- 2H-tungsten(IV) selenide, interstitial ruthenium atom (Ru_i): DD-RSH-CAM emission width at 300 K (hole capture at charge 0) 0.20 eV